DFT results

HfTiVN3 (P3m1); LDA; unit-cell volume 57.17 Å³; number of formula units Z 1
Mn3Si (P63/mmc); LDA (remark: not the ground state; doubtful); unit-cell volume (8 atoms) 82.75 Å³
Cu3(TeO3)2Br2 (No. 12); r2SCAN+rVV10; unit-cell volume (26 atoms) 449.3 Å³
TiCoNiZn (No. 22); LDA; unit-cell volume (16 atoms) 184.6 Å³
AcSbS3 (Pna21); r2SCAN+rVV10; unit-cell volume (Z = 4) 530.4 Å³
Ti4Co4SbAs3 (No. 215); PBEsol; unit-cell volume 176.8 Å³; number of formula units Z 1
ordered Zr0.5Ti0.5N (No. 187); LDA; unit-cell volume 41.19 Å³; number of atoms in the cell 4; volume per atom 10.30 Å³
CsKSr2Cl6 (No. 71); r2SCAN+rVV10; unit-cell volume 1336 Å³; number of formula units Z 4